DFT results

According to r2SCAN + SOC, C10H9AgF3N3O3S (P-1) has a hole-band spin splitting of 0.00 meV, a k-linear spin-splitting coefficient of the valence band of 0.00 eV Å, a spin splitting of the conduction band of 0.00 meV and a conduction-band spin-splitting coefficient α of 0.00 eV Å. According to DFT-r2SCAN, RbBO2 (R-3c) has a me* of 0.54 mₑ. According to DFT-r2SCAN, Mo2Mn3Si (R-3m) has an electron occupation of the 4d subshell per molybdenum atom of 5.4, an occupied Mo 4d band centre relative to EF of -2.47 eV, an electron occupation of the 3d subshell per manganese atom of 5.7, an occupied Mn 3d band centre relative to EF of -2.84 eV, an electron occupation of the 3p subshell per silicon atom of 3.1 and an occupied Si 3p band centre relative to EF of -4.46 eV. According to DFT-r2SCAN, Sr3Mg2Cu2As4 (P-3m1) (600 K) has a κph of 2.0 W/(m K), a kL (no isotope scattering) of 2.0 W/(m K), a lattice thermal conductivity of a polycrystal with 100 nm grains of 1.6 W/(m K), a thermal diffusivity of the lattice of 1.1 mm²/s, a CV/V of 1.74 MJ/(m³ K) and a Cv-weighted anharmonic phonon linewidth as % of frequency of 3.2. At the DFT-r2SCAN level, LaAgCdSb2 (P3m1) (at 2 GPa) shows a frequency of the lowest Γ-point optical mode (negative values denote imaginary frequencies) of 45.02 cm^-1. At the DFT-r2SCAN level, the (F_{O}–F_{O}) defect complex in rhombohedral LaAlO3 shows an energy of the lowest-lying structure found with net charge +2 and pair distance 3.57 Å, referenced to the closest pair of -0.09 eV, an energy of the lowest-lying structure found with net charge +2 and pair distance 4.03 Å, referenced to the closest pair of -0.11 eV, an energy of the lowest-lying structure found with net charge +2 and pair distance 4.56 Å, referenced to the closest pair of -0.07 eV, an energy of the lowest-lying structure found with net charge +2 and pair distance 4.74 Å, referenced to the closest pair of -0.08 eV, an energy of the lowest-lying structure found with net charge +2 and pair distance 4.93 Å, referenced to the closest pair of -0.09 eV and an energy of the lowest-lying structure found with net charge +2 and pair distance 5.36 Å, referenced to the closest pair of -0.09 eV. According to DFT-r2SCAN, Ta2Pd9Te (P4/mmm) has an unscreened free-carrier plasma energy ħω_p of 2.59 eV, a smallest eigenvalue of the unscreened plasma frequency tensor of 1.86 eV, a lowest bulk plasmon energy of 11.82 eV, an absorptance averaged over the solar spectrum in the opaque limit of 42 %, a daylight transmittance of a 10 nm film of 14 % and a hyperbolic spectral bandwidth Δ(ħω) of 0.00 eV. According to DFT-r2SCAN, Ag5Al2 (C2/m) has an elastic stiffness constant C46 of 5.4 GPa. At the PBEsol+DMFT level, Ti5C4 (I4/m) shows a largest long-lived d-shell local moment in the paramagnetic state of 0.070 Bohr magnetons, a largest instantaneous d-electron local moment of 1.529 Bohr magnetons and a quasiparticle mass enhancement factor m*/mb of 1.118. At the HSE06 + SOC level, GaAs/Al0.75Ga0.25As0.875P0.125 on GaAs(001) shows a ΔEc (Al0.75Ga0.25As0.875P0.125 relative to GaAs) of 0.166 eV, a ΔEv (GaAs relative to Al0.75Ga0.25As0.875P0.125) of 0.483 eV, a calculated Eg(GaAs) of 1.304 eV and a calculated Eg(Al0.75Ga0.25As0.875P0.125) of 1.954 eV. According to r2SCAN+rVV10, Rb2TlPaBr8 (P2/m) has an electron occupation of the 4p subshell per rubidium atom of 6.0, a Rb 4p-band center vs. VBM (occupied states) of -10.23 eV, an electron occupation of the 6s subshell per thallium atom of 2.0, a Tl 6s-band center vs. VBM (occupied states) of -3.82 eV, an electron occupation of the 6p subshell per thallium atom of 0.7 and an electron occupation of the 6d subshell per protactinium atom of 2.6. According to r2SCAN shifted to the HSE06 gap, Na2ZnGeS4 (I-4) has a refractive index at 589 nm (E ⊥ c) of 2.22 and a refractive index n in the crystallographic c direction at λ = 589 nm of 2.16. According to r2SCAN + SOC, MnPt2Te6 (C2/m) has a local orbital moment on Mn with [−0.59 0 1] as the spin quantisation axis of 0.051 Bohr magnetons and a m_orb(Mn) for M ∥ b of 0.035 Bohr magnetons. According to DFT-HSE06, Pr(HF)(BF4)2F (P21/m) has an electronic part of the relative permittivity (εel) of 1.94, an optical refractive index of 1.39, a birefringence δ of 0.007, a reflectance in the transparent region below the gap of 0.027 and an electronic contribution to the polarizability of 9.77 Å³ per formula unit. At the r2SCAN+rVV10 level, Cs2NaVSe4 (P21/m) shows an electric field gradient Vzz at Na of 0.63 ×10²¹ V/m², an asymmetry parameter of the electric field gradient at Na of 0.39, a Na quadrupolar coupling constant CQ (absolute value) of 1.57 MHz, a maximum sodium nuclear quadrupole resonance (NQR) frequency of 0.807 MHz, an electric field gradient Vzz at V of -0.68 ×10²¹ V/m² and an asymmetry parameter of the electric field gradient at V of 0.79. At the DFT-r2SCAN level, CdMgZnSSe2 (Cc) (-1.5% uniaxial strain along [010]) shows a V/N of 24.5 A^3/atom.